PBEsol gives rhombohedral SrPdGa2 in R-3m, no. 166 a unit cell volume (hexagonal axes) of 264.7 Å³ and a number of atoms in the cell of 12.